Computed values

When the 99Ru nuclear gamma resonance (NGR) spectrum of Ga2ZnRuSr (P4/mmm) is calculated with r2SCAN, the δ(Ru) relative to metallic Ru is -0.18 mm/s, the electric quadrupole interaction parameter eQV_zz for ruthenium is -0.07 mm/s, the electric field gradient V_zz at Ru is -0.89 ×10²¹ V/m² and the Ru-site field-gradient asymmetry parameter is 0.00.